Simulation summary

minrecordite CaZn(CO3)2, substitutional neodymium impurity at the calcium site (NdCa) / HSE (remark: 4f levels left out) / ε(+/-) − Ev 5.24 eV / Ec − ε(+/-) 0.94 eV
orthorhombic ThPoS (Pnma, No. 62) / r2SCAN+rVV10 / calculated E_gap 0.4 eV